Simulation summary

B4NbV2 [No. 71] by r2SCAN meta-GGA -> energy above hull 13 meV/atom, cohesive energy 6.64 eV/atom, states at Fermi level 0.37 per eV per atom, unenhanced Sommerfeld coefficient 6.02 mJ/(mol K²), density 6.19 g/cm³